{"compound": "CuTaO3", "space_group": "C2/m", "method": "PBEsol", "cell volume V (40 atoms) [Å³]": 551.9}
{"compound": "NaBeSb", "space_group": "P63/mmc", "method": "r²SCAN", "cell volume (Z = 2) [Å³]": 139.0}
{"compound": "Sr4PbS5", "space_group": "I4/mmm", "method": "PBEsol", "unit cell volume [Å³]": 528.6, "number of formula units Z": 2}
{"compound": "Mg4Mn3Ga3", "space_group": "Pmna", "method": "r²SCAN", "unit-cell volume [Å³]": 706.0, "number of formula units Z": 4}
{"compound": "BaCu2SiS4", "space_group": "I-42m", "method": "PET-MAD-S 1.6 (machine-learned potential)", "cell volume V [Å³]": 331.7, "number of atoms in the cell": 16, "volume per atom [Å³]": 20.73}
{"compound": "BaAg2As2", "space_group": "I4/mmm", "method": "optB88-vdW", "cell volume V (10 atoms) [Å³]": 238.8}
{"compound": "Lu2Zn2Al4SiGe", "space_group": "Amm2", "method": "PBEsol", "unit-cell volume [Å³]": 350.2, "number of atoms in the cell": 20}
{"compound": "tungsten (W)", "space_group": "Fd-3m", "method": "GFN1-xTB (tight binding)", "conventional cell volume (24 atoms) [Å³]": 442.5}
{"compound": "MgInGaTe2S2", "space_group": "P1", "method": "r²SCAN", "cell volume V (Z = 1) [Å³]": 201.7, "volume per atom [Å³]": 28.82}
{"compound": "MgSeF", "space_group": "C2/m", "method": "PBE0-1/3", "cell volume (12 atoms) [Å³]": 229.9}
{"compound": "Ba3Ag8In3", "space_group": "C2/m", "method": "r²SCAN", "conventional cell volume [Å³]": 725.8, "number of atoms in the cell": 28}
{"compound": "IrS2", "space_group": "P-3m1", "method": "rev-vdW-DF2", "conventional cell volume (3 atoms) [Å³]": 51.75}
{"compound": "CaYCuS3", "space_group": "Pnma", "method": "r²SCAN", "unit cell volume [Å³]": 495.4, "number of atoms in the cell": 24, "volume per atom [Å³]": 20.64}
{"compound": "Pt5Al", "space_group": "Cmmm", "method": "GAM", "volume of the unit cell [Å³]": 184.7, "number of formula units Z": 2}
{"compound": "Li8Tc6O25", "space_group": "P1", "method": "r²SCAN", "unit cell volume [Å³]": 484.0, "number of formula units Z": 1}
{"compound": "Pb2SSe", "space_group": "P4/mmm", "method": "PBEsol", "volume of the conventional unit cell (4 atoms) [Å³]": 108.1}
{"compound": "B2 VRu", "method": "BLYP", "cell volume (Z = 1) [Å³]": 28.25}
{"compound": "2H-CuScO2", "space_group": "P63/mmc", "method": "rigid-ion Morse (force field)", "cell volume V (8 atoms) [Å³]": 101.8}
{"compound": "In3Al2Sb3As2", "space_group": "Cm", "method": "HSE06", "unit-cell volume [Å³]": 594.5, "number of atoms in the cell": 20}
{"compound": "K2Li2Cu3Ge2C6", "space_group": "P-3m1", "method": "PBEsol", "unit cell volume [Å³]": 231.2, "number of atoms in the cell": 15}
{"compound": "Ni2CuIn", "space_group": "P4/mmm", "method": "HSE06", "conventional cell volume (Z = 1) [Å³]": 52.28}
{"compound": "Zr6ZnBiSb", "space_group": "P-6", "method": "PBEsol", "unit cell volume (Z = 1) [Å³]": 195.1}
{"compound": "elpasolite cesium sodium lanthanum chloride", "space_group": "Fm-3m", "method": "r²SCAN+rVV10", "conventional cell volume (40 atoms) [Å³]": 1294}
{"compound": "CsKRb2Mg4P4", "space_group": "I4mm", "method": "r²SCAN", "unit cell volume [Å³]": 649.4, "number of formula units Z": 2}